Computed values

r2SCAN predicts that the (211) facet of ScTi3Mn4 [Im-3m, No. 229] (remark: perhaps lowered by a distortion) has a surface energy per unit area of 1.60 J/m^2.
r2SCAN predicts that the (210) surface of Ti2Co5GaB2 [P4/mbm] has a surface energy per unit area of 2.70 J/m^2.
r2SCAN+rVV10 gives the (0001) facet of Ga2Se3 (digallium triselenide) [R-3m, No. 166] a surface energy per unit area of 0.16 J/m^2.
PBEsol predicts that the (110) surface of PtCu2Al [F-43m] (4.2 Å film) has a surface energy per unit area of 1.65 J/m^2.
LDA predicts that the (100) facet of TiZnBi [I4/mmm, No. 139] (12.5 Å film) (remark: doubtful: it includes the strain energy of another functional's geometry) has a surface energy per unit area of 1.41 J/m^2.
r2SCAN+rVV10 gives the (001) facet of AgBiS2 (silver bismuth disulfide) [Pnma, No. 62] a surface energy per unit area of 0.38 J/m^2.
r2SCAN predicts that the (210) surface of Hf2TcOs [Fm-3m] has a surface energy per unit area of 3.03 J/m^2.
r2SCAN gives the (10-10) facet of CrV3N4 [P-6m2, No. 187] (no spin) a surface energy per unit area of 2.98 J/m^2.